monoclinic PbSe6Br2 (C2/m) / r2SCAN+rVV10 / static dielectric constant κ 12.9
tetragonal MgRh4Al3 (P4/mmm) / DFT-PBEsol / intrinsic resistivity at 300 K 3.7 uOhm cm
tetragonal BaSrIrH5 (P-4m2) / DFT (r2SCAN) / theoretical density 5.76 g/cm^3 / formation energy with respect to competing phases 16 meV per atom / atomisation energy per atom 3.50 eV per atom
hexagonal TiMoN2 (P6_3/mmc) / BLYP / theoretical VBM–CBM gap 0.00 eV
monoclinic Sn2PtS2Se4 (Cm), two-dimensional structure, 2 monolayers / PBE+D3(BJ) / energy of cleavage 0.41 J/m²
TlSbTe2 (R-3m) / HSE06 with spin-orbit coupling / HSE06 band gap including spin–orbit coupling 0.00 eV / signed inversion gap at the HSE06 level (positive if normal, negative if inverted) 0.01 eV / topological bandgap Eg,topo (HSE06) 0.00 eV
cubic perovskite caesium calcium bromide / r2SCAN, of the electrons alone / double refraction 0.000 / refractive index 1.707
Lu2(CN2)Cl4 (C2/m) / r2SCAN+D4 / formation energy with respect to competing phases 96 meV per atom